First-principles data

GaMoF6 (space group R-3)
functional: r2SCAN+U+rVV10
formation energy: -2.9 eV per atom

K3AlAs2 (space group P-1)
functional: r2SCAN+rVV10
formation energy: -0.7 eV per atom

Zr2VSe3Te3 (space group P3m1)
functional: HSE06
remark: doubtful: it includes the strain energy of another functional's geometry
formation energy: -1.1 eV per atom

Hf4Mo (space group R-3m)
functional: PET-OMAD-S (machine-learned potential)
formation energy: 0.0 eV per atom